r2SCAN run on Pd5Ga6 (Immm) finished: interband ε2 (3 eV) = 10, interband ε2 (5 eV) = 7.4
r2SCAN+U run on NaTl2CrF6 (Fm-3m) finished: energy of formation = -2.68 eV per atom
r2SCAN run on ordered Zr1.5Ti0.5Ga (Cmmm) finished: electrons per atom (filled shells, Ga 4p) = 2.4, band centre from the Fermi level (filled shells, Ga 4p) = -2.23 eV
r2SCAN+rVV10 with HSE06 band edges run on tetragonal CdZnTe2(100) [zincblende (110)]/cubic La2Hf2O7(110) heterostructure finished: valence offset (film less substrate) = 2.34 eV, conduction offset (film less substrate) = -2.04 eV